Computed values

Ge2Si5C (P3m1), at 3 GPa
functional: GFN1-xTB (tight binding)
density of states within about 0.2 eV of the Fermi level: 0.079 states/eV per atom

NbPtS2Se2 (Pm), at 1 GPa
functional: TPSS
density of states within about 0.2 eV of the Fermi level: 0.499 states/eV per atom

WIrCu4 (F-43m)
functional: WC
density of states within about 0.2 eV of the Fermi level: 0.603 states/eV per atom

In3AlAs4 (indium aluminum arsenide) (R-3m), lattice parameters set to In3AlP4 values
functional: DFT-HSE06
remark: doubtful
density of states within about 0.2 eV of the Fermi level: 0.321 states/eV per atom